Calculations on holes in Ag3WO3F3 in R3 with HSE06 + SOC yield a highest power factor over relaxation time (300 K) of 15 ×10¹⁰ W/(m K² s), a highest power factor over relaxation time (600 K) of 24 ×10¹⁰ W/(m K² s) and a highest power factor over relaxation time (900 K) of 24 ×10¹⁰ W/(m K² s).
Calculations on electrons in laitakarite (Bi4Se3) in R-3m with r²SCAN + SOC (remark: The undoped crystal's own electrons and holes change the coefficient by 10 μV/K or more up to 10²⁰ per cm³ at 300 K, up to 10²¹ at 600 K and up to 10²¹ at 900 K, and the second set's often at heavier doping and lower temperature too. Those values hang on the overlap, and on giving electrons and holes the same relaxation time. r2SCAN can close a real gap. HSE06 gives these bands no gap) yield a highest power factor over relaxation time (300 K) of 10 ×10¹⁰ W/(m K² s), a highest power factor over relaxation time (600 K) of 29 ×10¹⁰ W/(m K² s) and a highest power factor over relaxation time (900 K) of 38 ×10¹⁰ W/(m K² s).
Calculations on electrons in C6H6AgClN4O4 in P-1 with HSE06 + SOC yield a highest power factor over relaxation time (300 K) of 12 ×10¹⁰ W/(m K² s), a highest power factor over relaxation time (600 K) of 19 ×10¹⁰ W/(m K² s) and a highest power factor over relaxation time (900 K) of 20 ×10¹⁰ W/(m K² s).
Calculations on p-type transport in Cd<sub>4</sub>Te<sub>2</sub>SeS in No. 121 with HSE06 + SOC yield a highest power factor over relaxation time (300 K) of 5.8 ×10¹⁰ W/(m K² s), a highest power factor over relaxation time (600 K) of 22 ×10¹⁰ W/(m K² s) and a highest power factor over relaxation time (900 K) of 42 ×10¹⁰ W/(m K² s).
Calculations on p-type transport in ordered Mg<sub>0.5</sub>Hg<sub>0.5</sub>Te in No. 115 with r²SCAN + SOC (remark: The undoped crystal's own electrons and holes change the coefficient by 10 μV/K or more up to 10¹⁸ per cm³ at 900 K, and the second set's often at heavier doping and lower temperature too. Those values hang on the gap, and on giving electrons and holes the same relaxation time. r2SCAN usually makes a gap too narrow. HSE06 gives these bands a gap of 1.13 eV) yield a highest power factor over relaxation time (300 K) of 6.4 ×10¹⁰ W/(m K² s), a highest power factor over relaxation time (600 K) of 19 ×10¹⁰ W/(m K² s) and a highest power factor over relaxation time (900 K) of 37 ×10¹⁰ W/(m K² s).
Calculations on electrons in farringtonite Mg3(PO4)2 in P21/c with HSE06 + SOC yield a highest power factor over relaxation time (300 K) of 3.0 ×10¹⁰ W/(m K² s), a highest power factor over relaxation time (600 K) of 8.3 ×10¹⁰ W/(m K² s) and a highest power factor over relaxation time (900 K) of 15 ×10¹⁰ W/(m K² s).
With HSE06 + SOC, we obtain for holes in InF2 in C2/c a highest power factor over relaxation time (300 K) of 8.5 ×10¹⁰ W/(m K² s), a highest power factor over relaxation time (600 K) of 18 ×10¹⁰ W/(m K² s) and a highest power factor over relaxation time (900 K) of 25 ×10¹⁰ W/(m K² s).
Calculations on p-type transport in CaSn<sub>2</sub>S<sub>3</sub> in No. 139 with HSE06 + SOC yield a highest power factor over relaxation time (with a coefficient of at least 100 microvolt per K, 900 K) of 40 ×10¹⁰ W/(m K² s).
Calculations on holes in LaBi in Fm-3m with r²SCAN + SOC (remark: The undoped crystal's own electrons and holes change the coefficient by 10 μV/K or more up to 10²⁰ per cm³ at 300 K, up to 10²⁰ at 600 K and up to 10²¹ at 900 K, and the second set's often at heavier doping and lower temperature too. Those values, of which some even have their sign reversed, hang on the overlap, and on giving electrons and holes the same relaxation time. r2SCAN can close a real gap. HSE06 gives these bands no gap) yield a highest power factor over relaxation time (300 K) of 7.5 ×10¹⁰ W/(m K² s), a highest power factor over relaxation time (600 K) of 18 ×10¹⁰ W/(m K² s) and a highest power factor over relaxation time (900 K) of 26 ×10¹⁰ W/(m K² s).
With r²SCAN + SOC, we obtain for mobile electrons in Y<sub>2</sub>Ag<sub>2</sub>Te<sub>3</sub>Se in No. 8 (remark: The undoped crystal's own electrons and holes change the coefficient by 10 μV/K or more up to 10¹⁸ per cm³ at 900 K, and the second set's often at heavier doping and lower temperature too. Those values hang on the gap, and on giving electrons and holes the same relaxation time. r2SCAN usually makes a gap too narrow. HSE06 gives these bands a gap of 1.23 eV) a highest power factor over relaxation time (with a coefficient of at least 100 microvolt per K, 600 K) of 17 ×10¹⁰ W/(m K² s).
With HSE06 + SOC, we obtain for mobile electrons in Al<sub>2</sub>SiSe in No. 122 a highest power factor over relaxation time (with a coefficient of at least 100 microvolt per K, 300 K) of 6.4 ×10¹⁰ W/(m K² s).
Calculations on mobile electrons in HoHO in No. 216 with HSE06 yield a highest power factor over relaxation time (300 K) of 22 ×10¹⁰ W/(m K² s), a highest power factor over relaxation time (600 K) of 64 ×10¹⁰ W/(m K² s) and a highest power factor over relaxation time (900 K) of 120 ×10¹⁰ W/(m K² s).
Calculations on electrons in CaSnO3 in Cmcm with r²SCAN + SOC yield a highest power factor over relaxation time (300 K) of 2.5 ×10¹⁰ W/(m K² s), a highest power factor over relaxation time (600 K) of 6.8 ×10¹⁰ W/(m K² s) and a highest power factor over relaxation time (900 K) of 12 ×10¹⁰ W/(m K² s).
Calculations on mobile electrons in TlHgAsS<sub>3</sub> in No. 64 with HSE06 + SOC yield a highest power factor over relaxation time (with a coefficient of at least 100 microvolt per K, 300 K) of 3.9 ×10¹⁰ W/(m K² s).
Calculations on holes in Sb2SeS2 in R-3m with r²SCAN + SOC (remark: The undoped crystal's own electrons and holes change the coefficient by 10 μV/K or more up to 10¹⁸ per cm³ at 600 K and up to 10¹⁹ at 900 K, and the second set's often at heavier doping and lower temperature too. Those values, of which some even have their sign reversed, hang on the gap, and on giving electrons and holes the same relaxation time. r2SCAN usually makes a gap too narrow. HSE06 gives these bands a gap of 0.76 eV) yield a highest power factor over relaxation time (300 K) of 31 ×10¹⁰ W/(m K² s), a highest power factor over relaxation time (600 K) of 72 ×10¹⁰ W/(m K² s) and a highest power factor over relaxation time (900 K) of 100 ×10¹⁰ W/(m K² s).
With r²SCAN + SOC, we obtain for mobile electrons in PbSb<sub>2</sub>Te<sub>4</sub> in No. 166 (remark: The undoped crystal's own electrons and holes change the coefficient by 10 μV/K or more up to 10¹⁸ per cm³ at 300 K, up to 10¹⁹ at 600 K and up to 10²⁰ at 900 K, and the second set's often at heavier doping and lower temperature too. Those values, of which some even have their sign reversed, hang on the gap, and on giving electrons and holes the same relaxation time. r2SCAN usually makes a gap too narrow. HSE06 gives these bands a gap of 0.12 eV) a highest power factor over relaxation time (300 K) of 19 ×10¹⁰ W/(m K² s), a highest power factor over relaxation time (600 K) of 55 ×10¹⁰ W/(m K² s) and a highest power factor over relaxation time (900 K) of 84 ×10¹⁰ W/(m K² s).
With r²SCAN + SOC, we obtain for p-type transport in SrTiO<sub>3</sub> in No. 74 a highest power factor over relaxation time (300 K) of 37 ×10¹⁰ W/(m K² s), a highest power factor over relaxation time (600 K) of 69 ×10¹⁰ W/(m K² s) and a highest power factor over relaxation time (900 K) of 90 ×10¹⁰ W/(m K² s).
With HSE06 + SOC, we obtain for electrons in YF3 in P63/m a highest power factor over relaxation time (300 K) of 5.3 ×10¹⁰ W/(m K² s), a highest power factor over relaxation time (600 K) of 19 ×10¹⁰ W/(m K² s) and a highest power factor over relaxation time (900 K) of 36 ×10¹⁰ W/(m K² s).
With r²SCAN + SOC, we obtain for mobile electrons in Bi<sub>2</sub>MoO<sub>6</sub> in No. 64 (remark: The undoped crystal's own electrons and holes change the coefficient by 10 μV/K or more up to 10¹⁹ per cm³ at 600 K and up to 10¹⁹ at 900 K, and the second set's often at heavier doping and lower temperature too. Those values hang on the gap, and on giving electrons and holes the same relaxation time. r2SCAN usually makes a gap too narrow) a highest power factor over relaxation time (300 K) of 7.0 ×10¹⁰ W/(m K² s), a highest power factor over relaxation time (600 K) of 14 ×10¹⁰ W/(m K² s) and a highest power factor over relaxation time (900 K) of 19 ×10¹⁰ W/(m K² s).
Calculations on mobile electrons in Ca<sub>3</sub>MgSe<sub>4</sub> in No. 123 with r²SCAN + SOC yield a highest power factor over relaxation time (with a coefficient of at least 100 microvolt per K, 300 K) of 5.0 ×10¹⁰ W/(m K² s) and a highest power factor over relaxation time (with a coefficient of at least 100 microvolt per K, 600 K) of 16 ×10¹⁰ W/(m K² s).
Calculations on p-type transport in Ba<sub>6</sub>Te<sub>2</sub>Se<sub>3</sub>S in No. 12 with r²SCAN + SOC yield a highest power factor over relaxation time (with a coefficient of at least 100 microvolt per K, 300 K) of 5.6 ×10¹⁰ W/(m K² s).
Calculations on holes in Zr2Pt2AlSb in I-42d with HSE06 + SOC yield a highest power factor over relaxation time (300 K) of 9.5 ×10¹⁰ W/(m K² s), a highest power factor over relaxation time (600 K) of 19 ×10¹⁰ W/(m K² s) and a highest power factor over relaxation time (900 K) of 24 ×10¹⁰ W/(m K² s).
Calculations on p-type transport in MgHg<sub>2</sub>Cd<sub>2</sub>Te<sub>5</sub> in No. 119 with r²SCAN + SOC (remark: The undoped crystal's own electrons and holes change the coefficient by 10 μV/K or more up to 10¹⁸ per cm³ at 600 K and up to 10¹⁹ at 900 K, and the second set's often at heavier doping and lower temperature too. Those values, of which some even have their sign reversed, hang on the gap, and on giving electrons and holes the same relaxation time. r2SCAN usually makes a gap too narrow. HSE06 gives these bands a gap of 0.77 eV) yield a highest power factor over relaxation time (300 K) of 4.7 ×10¹⁰ W/(m K² s), a highest power factor over relaxation time (600 K) of 12 ×10¹⁰ W/(m K² s) and a highest power factor over relaxation time (900 K) of 20 ×10¹⁰ W/(m K² s).
With r²SCAN + SOC, we obtain for p-type transport in Sr<sub>2</sub>ZnSbP in No. 11 (remark: The undoped crystal's own electrons and holes change the coefficient by 10 μV/K or more up to 10¹⁸ per cm³ at 900 K, and the second set's often at heavier doping and lower temperature too. Those values hang on the gap, and on giving electrons and holes the same relaxation time. r2SCAN usually makes a gap too narrow. HSE06 gives these bands a gap of 0.97 eV) a highest power factor over relaxation time (300 K) of 3.4 ×10¹⁰ W/(m K² s) and a highest power factor over relaxation time (600 K) of 9.3 ×10¹⁰ W/(m K² s).